- Ag4OS (No. 215): PBEsol unit cell volume (Z = 1) 125.0 Å³